With GGA-PBEsol, we obtain for Ca₂Se₃ in P1̄, triclinic a volume of the conventional unit cell (Z = 1) of 128.0 Å³ and a volume per atom of 25.59 Å³. Calculations on C30H16N9 in P-1 with BEEF-vdW yield a unit cell volume of 1377 Å³ and a number of atoms in the cell of 110. With optB88-vdW, we obtain for Ni₂STe in Cm, monoclinic a cell volume of 142.8 Å³ and a number of formula units Z of 2. With r²SCAN, we obtain for LiCuInAlTe3S in P1 a unit-cell volume (8 atoms) of 218.7 Å³. With PBE+U, we obtain for Ca₂IrNiO₆ in P2₁/c, monoclinic a unit cell volume (20 atoms) of 234.2 Å³ and a volume per atom of 11.71 Å³. Calculations on CuCoO(AsO₄) in P1̄, triclinic with r2SCAN+U+rVV10 yield a unit-cell volume (32 atoms) of 344.6 Å³. Calculations on PtZn2 in Fm-3m with GGA-PBE yield a volume of the conventional unit cell of 213.5 Å³ and a number of atoms in the cell of 12. Calculations on Ga₄PBi₂Sb in P4̄2m, tetragonal with PET-OMat-S (machine-learned potential) yield a volume of the conventional unit cell of 233.9 Å³, a number of formula units Z of 1 and a volume per atom of 29.24 Å³. With HSE, we obtain for 2H-LiNbSe₂ a cell volume V (8 atoms) of 142.8 Å³. With r²SCAN, we obtain for IrAl₂ in P4/mmm, tetragonal a cell volume of 50.77 Å³, a number of atoms in the cell of 3 and a volume per atom of 16.92 Å³. With AM05, we obtain for Sc5Ge3 in P63/mcm a unit cell volume of 313.0 Å³ and a number of atoms in the cell of 16. Calculations on Na2CoH5 in P4/mmm with r²SCAN yield a unit cell volume of 81.84 Å³, a number of formula units Z of 1 and a volume per atom of 10.23 Å³.